Within r2SCAN, monoclinic Co2MgY2 (C2/c, monoclinic) is found to have a calculated Eg of 0.00 eV. Within PET-OMat-S (machine-learned potential), Ba4Pd4Li3AgZn4 (R3m) is found to have a V/N of 25.3 A^3/atom. A neutral Li vacancy (VLi) in rhombohedral Li4Nb3O12Ta (R3, rhombohedral) (lattice site 3a (0 0 0.25), μ_Li at the Li-rich limit) was studied in r2SCAN, where its defect formation enthalpy ΔHf equals 5.56 eV. orthorhombic Fe3Ga3Mn2 (Pmmm, orthorhombic) was studied in PBEsol, where its electrical resistivity along the a axis at room temperature equals 27 micro-ohm cm, its b-axis resistivity at room temperature equals 26 micro-ohm cm and its ρc(300 K) equals 69 micro-ohm cm. Within r2SCAN+rVV10 shifted to the HSE06 gap, triclinic C8H8ClN3S (P-1, triclinic) is found to have a refractive index n (λ → ∞) of 1.95, a clamped-ion dielectric permittivity ε(∞) of 3.79, a real refractive index (589 nm) of 2.07, a Δn (long-wavelength limit) of 0.750, a Δn(589 nm) of 0.966 and a direct absorption edge (α = 1 μm⁻¹) of 3.46 eV. orthorhombic Ca5Mg6Sr (Cmmm, orthorhombic) was studied in r2SCAN, where its Im ε_inter at ħω = 0.5 eV equals 14, its Im ε_inter at ħω = 0.75 eV equals 5.3, its Im ε_inter at ħω = 1 eV equals 11, its Im ε_inter at ħω = 1.25 eV equals 11, its Im ε_inter at ħω = 1.5 eV equals 8.1 and its Im ε_inter at ħω = 2 eV equals 9.3. LaZrAu2Ga2 (P-6m2) was studied in r2SCAN, where its plasma frequency ωp equals 3.38 eV, its root mean square (RMS) electron velocity on the Fermi surface equals 3.89 ×10⁵ m/s, its ρλ equals 19.3 ×10⁻¹⁶ Ω m², its smallest principal plasma frequency equals 3.17 eV, its largest principal plasma frequency equals 3.48 eV and its ρλ along the most favorable axis equals 14.9 ×10⁻¹⁶ Ω m². Within r2SCAN, monoclinic In8La3Pt3 (C2/m, monoclinic) is found to have a density of states at the Fermi energy including spin-orbit interaction of 0.40 per eV per atom. Within r2SCAN+rVV10, K2SiP2 (Ibam) is found to have a density-of-states mass of conduction electrons of 1.3 m0, an effective density of states in the conduction band at room temperature of 3.8e+19 per cm³, an energy separation to the next conduction band of 0.17 eV, an effective mass of holes of 1.1 m0, a hole DOS effective mass of 1.8 m0 and a 300 K effective density of valence-band states NV of 5.9e+19 per cm³. Within r2SCAN+rVV10, B4C (010) (Cm) on top of PbSe (100) (Fm-3m) is found to have a separation work of 2.18 J m-2 and a shortest film–substrate distance of 2.01 Å. cubic perovskite PbMoO3 (Pm-3m) (compare: mixture) was studied in PBEsol, where its V0 (PBEsol) equals 12.55 A^3/atom, its energy of formation ΔEf (GGA-PBEsol) equals -1.607 eV atom⁻¹ and its maximum atomic moment m_max at the PBEsol level equals 0.00 μB. K4La3NpS8 (R-3m) was studied in r2SCAN+rVV10 shifted to the HSE06 gap, where its ordinary index no at 589 nm (E ⊥ c) equals 2.50 and its RI at 589 nm (along c) equals 2.12.